DFT results

* YInO3 (P63cm): HSEsol unit cell volume (Z = 6) 408.3 Å³, volume per atom 13.61 Å³